{"compound": "AuGa2 with Pd substituted for 3 of the 7 Au atoms", "method": "r2SCAN", "volume change on forming from the elements [%]": -0.335, "heat of formation [eV/atom]": -0.323, "energy above competing phases [eV/atom]": 0.0036}
{"compound": "Cu3Sb with Bi on 2 of 6 Sb sites", "method": "r2SCAN", "volume change on forming from the elements [%]": -10.3, "heat of formation [eV/atom]": 0.135, "energy above competing phases [eV/atom]": 0.13}
{"compound": "Pd2Al with Pb on 4 of 8 Al sites", "method": "r2SCAN", "volume change on forming from the elements [%]": -8.68, "heat of formation [eV/atom]": -0.534, "energy above competing phases [eV/atom]": 0.040}
{"compound": "CuSn with Pt on 3 of 10 Cu sites and Bi on 2 of 10 Sn sites", "method": "r2SCAN", "volume change on forming from the elements [%]": -6.29, "heat of formation [eV/atom]": -0.207, "energy above competing phases [eV/atom]": 0.038}
{"compound": "PtAl with In substituted for 2 of the 12 Al atoms", "method": "r2SCAN", "volume change on forming from the elements [%]": -8.20, "heat of formation [eV/atom]": -0.988, "energy above competing phases [eV/atom]": 0.036}
{"compound": "Cu5Sn4 with Pd substituted for 7 of the 15 Cu atoms", "method": "r2SCAN", "volume change on forming from the elements [%]": -6.98, "heat of formation [eV/atom]": -0.315, "energy above competing phases [eV/atom]": 0.0031}
{"compound": "compound Pt3Zn", "method": "r2SCAN", "volume change on forming from the elements [%]": -2.00, "heat of formation [kJ/mol]": -140.8, "energy above competing phases [kJ/mol]": -18.4}
{"compound": "Pd2Al3 with Ni on 2 of 8 Pd sites", "method": "r2SCAN", "volume change on forming from the elements [%]": 1.64, "heat of formation [eV/atom]": -0.7568, "energy above competing phases [eV/atom]": 0.0109}
{"compound": "Pd3Ga7 with In substituted for 4 of the 14 Ga atoms", "method": "r2SCAN", "volume change on forming from the elements [%]": -6.10, "heat of formation [eV/atom]": -0.421, "energy above competing phases [eV/atom]": 0.012}
{"compound": "Ni5Al3 with Pt substituted for 5 of the 15 Ni atoms", "method": "r2SCAN", "volume change on forming from the elements [%]": -8.01, "heat of formation [eV/atom]": -0.730, "energy above competing phases [eV/atom]": 0.0030}
{"compound": "Cu11Sb3 with Pt on 11 of 22 Cu sites and In on 2 of 6 Sb sites", "method": "r2SCAN", "volume change on forming from the elements [%]": -10.2, "heat of formation [eV/atom]": -0.206, "energy above competing phases [eV/atom]": 0.11}
{"compound": "CoSn3 with Pt substituted for 4 of the 8 Co atoms", "method": "r2SCAN", "volume change on forming from the elements [%]": -9.85, "heat of formation [eV/atom]": -0.182, "energy above competing phases [eV/atom]": 0.022}
{"compound": "Cu3Sn with In substituted for 2 of the 10 Sn atoms", "method": "r2SCAN", "volume change on forming from the elements [%]": -9.23, "heat of formation [eV/atom]": -0.00516, "energy above competing phases [eV/atom]": 0.022}
{"compound": "Cu3Sn with Au substituted for 9 of the 30 Cu atoms", "method": "r2SCAN", "volume change on forming from the elements [%]": -7.28, "heat of formation [eV/atom]": -0.0178, "energy above competing phases [eV/atom]": 0.073}
{"compound": "compound Au9In4", "method": "r2SCAN", "volume change on forming from the elements [%]": -6.54, "heat of formation [kJ/mol]": -188.4, "energy above competing phases [kJ/mol]": 29.0}
{"compound": "Au3In2 with Zn substituted for 6 of the 12 Au atoms", "method": "r2SCAN", "remark": "it fails the test of stability", "volume change on forming from the elements [%]": 7.20, "heat of formation [eV/atom]": -0.162, "energy above competing phases [eV/atom]": 0.097}
{"compound": "Au9In4 with Sn substituted for 5 of the 16 In atoms", "method": "r2SCAN", "remark": "it fails the test of stability", "volume change on forming from the elements [%]": -2.29, "heat of formation [eV/atom]": -0.1231, "energy above competing phases [eV/atom]": 0.0342}
{"compound": "AuGa2 with Cu substituted for 1 of the 7 Au atoms", "method": "r2SCAN", "volume change on forming from the elements [%]": 0.654, "heat of formation [eV/atom]": -0.206, "energy above competing phases [eV/atom]": -0.0019}
{"compound": "compound NiIn", "method": "r2SCAN", "volume change on forming from the elements [%]": -7.49, "heat of formation [kJ/mol]": -42.92, "energy above competing phases [kJ/mol]": -7.08, "Young's modulus [GPa]": 150.500, "bulk modulus [GPa]": 117.4, "shear modulus [GPa]": 58.5}
{"compound": "Ni3Sn4 with Au substituted for 1 of the 9 Ni atoms", "method": "r2SCAN", "volume change on forming from the elements [%]": -11.1, "heat of formation [eV/atom]": -0.232, "energy above competing phases [eV/atom]": 0.0080}
{"compound": "compound CuBi", "method": "r2SCAN", "volume change on forming from the elements [%]": -6.84, "heat of formation [kJ/mol]": 16.32, "energy above competing phases [kJ/mol]": 16.32, "Young's modulus [GPa]": 28.600, "bulk modulus [GPa]": 35.7, "shear modulus [GPa]": 10.5}
{"compound": "CuAl with Ga substituted for 2 of the 10 Al atoms", "method": "r2SCAN", "volume change on forming from the elements [%]": -2.08, "heat of formation [eV/atom]": -0.211, "energy above competing phases [eV/atom]": 0.0013}
{"compound": "Cu3Sn with Ni substituted for 9 of the 30 Cu atoms", "method": "r2SCAN", "volume change on forming from the elements [%]": -11.7, "heat of formation [eV/atom]": -0.0544, "energy above competing phases [eV/atom]": 0.070}
{"compound": "AgIn2 with Al on 3 of 16 In sites", "method": "r2SCAN", "volume change on forming from the elements [%]": -2.24, "heat of formation [eV/atom]": 0.00227, "energy above competing phases [eV/atom]": 0.041}